Calculated properties

According to GGA-PBE, AgFe2O2(AsO4) (space group Fdd2) has a magnetic moment of 0.00 μB/formula unit.
At the r²SCAN+rVV10 level, β-AgI (space group P63mc) shows a magnetic moment of 0.00 μB/formula unit.
At the r²SCAN level, Li2TlGe (space group Fm-3m) shows a magnetic moment of 0.00 μB/formula unit.
According to r²SCAN+U, vanadomalayaite (CaVSiO5) (remark: the magnetic order is undecided) has a magnetic moment of 0.00 μB/formula unit.